Computed values

PdSi2 (No. 225) by PET-OMat-S (machine-learned potential) -> ΔHf -0.21 eV atom⁻¹
BiHgN (No. 12) by r2SCAN+rVV10 -> real dielectric function ε1(633 nm) 7.1, imaginary part of the dielectric function at 633 nm 17
Ag32Cu15Ga2O4(PO4)15 (No. 1) by DFT-r2SCAN -> ΔHf -1.23 eV atom⁻¹
VMoIrSi (F-43m) by DFT-r2SCAN -> imaginary dielectric function ε2 (interband only) at 0.5 eV 4.9, imaginary dielectric function ε2 (interband only) at 0.75 eV 5.3, imaginary dielectric function ε2 (interband only) at 1 eV 10, imaginary dielectric function ε2 (interband only) at 1.25 eV 18, imaginary dielectric function ε2 (interband only) at 1.5 eV 34, imaginary dielectric function ε2 (interband only) at 2 eV 39
Sn3GeO8 (No. 71), Al on the Ge site by DD-RSH-CAM (remark: further charges may be stable) -> zero-phonon transition energy for electron capture by the q = 0 defect 2.38 eV, E_rel (e⁻ capture at q = 0) 1.47 eV, avg. phonon energy (e⁻ capture at q = 0) 54 meV, Huang–Rhys factor (lower bound) for electron capture in the 0 charge state 27.5, classical barrier for electron capture by multiphonon emission at a center of charge 0 0.14 eV, vertical emission energy for radiative electron capture by the 0 state 0.91 eV
tantalum(IV) carbide (No. 139), neutral Ta vacancy defect, 32-atom supercell at -1.6% equibiaxial strain parallel to (001), C-rich growth conditions by r2SCAN+rVV10 (remark: doubtful: it includes the strain energy of another functional's geometry) -> defect formation energy 2.30 eV
BiOI/In2Se3-oct van der Waals heterostructure by r2SCAN+rVV10 -> binding energy between the layers 11.65 meV/Å², vertical distance between the layers 3.638 Å, interlayer dipole step -0.081 eV
calcium sulfhydrate (No. 164) by r2SCAN+rVV10 -> EFG Vzz (Ca) 0.97 ×10²¹ V/m², ηQ(Ca) 0.00, magnitude of the Ca quadrupole coupling constant 0.953 MHz, highest ν_NQR(Ca) 0.204 MHz, EFG Vzz (H) 2.20 ×10²¹ V/m², ηQ(H) 0.00